LiCa4Tl3 (space group R-3m)
functional: r²SCAN
magnetic moment: 0.00 μB per formula unit

Mn2Zr2CSi2 (space group #139)
functional: r²SCAN
remark: another spin order may be lower
magnetic moment: 6.19 μB per formula unit

RbMoS2 (space group #15)
functional: r2SCAN+rVV10
magnetic moment: 0.00 μB per formula unit

Zr2TaMn3 (space group #123)
functional: optPBE-vdW
magnetic moment: 0.00 μB per formula unit